DFT results

According to r²SCAN, AgIn2Sn (P4/mmm) has a formation energy per atom of 0.1 eV atom⁻¹.